When hexagonal GaYGe (P6<sub>3</sub>/mmc) is calculated with PET-OMAD-S (machine-learned potential), the cell volume (6 atoms) is 121.4 Å³ and the volume per atom is 20.23 Å³. When hexagonal AlBaBO<sub>3</sub>F<sub>2</sub> (P6<sub>3</sub>/m) is calculated with r²SCAN, the unit cell volume (16 atoms) is 193.4 Å³ and the volume per atom is 12.09 Å³. We ran r²SCAN on rhombohedral Zn<sub>4</sub>Be<sub>4</sub>S<sub>5</sub>Se<sub>3</sub> (R3m) and found that its cell volume V (hexagonal axes) is 867.9 Å³ and its number of atoms in the cell is 48. When Ta2AlC MAX phase (P63/mmc) is calculated with PBEsol, the unit cell volume (8 atoms) is 112.9 Å³ and the volume per atom is 14.11 Å³. We ran PBE on orthorhombic CoTiSi (Pnma) and found that its unit cell volume is 156.3 Å³, its number of formula units Z is 4 and its volume per atom is 13.03 Å³. When Ti4TaC2N3 (R3m) is calculated with LDA, the unit cell volume (hexagonal axes, Z = 3) is 288.7 Å³. When Al6MoO12 (R-3) is calculated with HSE06, the volume of the unit cell (hexagonal axes) is 502.7 Å³, the number of atoms in the cell is 57 and the volume per atom is 8.820 Å³. We ran r²SCAN on La6UO12 (R-3) and found that its unit cell volume (hexagonal axes, Z = 3) is 950.2 Å³ and its volume per atom is 16.67 Å³. When orthorhombic Ba<sub>2</sub>SiS<sub>4</sub> (barium thiosilicate) (Pnma) is calculated with r²SCAN, the unit cell volume (Z = 4) is 742.8 Å³ and the volume per atom is 26.53 Å³. We ran MACE-MPA-0 (machine-learned potential) on tetragonal Ga<sub>2</sub>PAs (P4/mmm) and found that its cell volume V is 71.19 Å³ and its number of atoms in the cell is 4. We ran r²SCAN on orthorhombic PtFe<sub>3</sub> (Immm) and found that its volume of the unit cell is 103.3 Å³ and its number of atoms in the cell is 8. When tetragonal Cu<sub>4</sub>Pd<sub>5</sub>Ni<sub>3</sub> (P4/mmm) is calculated with PBEsol, the unit cell volume (Z = 1) is 150.2 Å³. When Bi2Ga4O9 (Pbam) is calculated with r2SCANh, the cell volume is 387.6 Å³ and the number of atoms in the cell is 30. We ran rev-vdW-DF2 on cubic NiHg (Pm-3m) and found that its volume of the unit cell is 30.68 Å³ and its number of formula units Z is 1. We ran r²SCAN on L12 Zn<sub>3</sub>Nb and found that its unit cell volume (4 atoms) is 59.36 Å³. When rhombohedral Sn<sub>4</sub>Ni<sub>3</sub>Y<sub>4</sub> (R3) is calculated with r²SCAN, the conventional cell volume (hexagonal axes, Z = 3) is 746.1 Å³.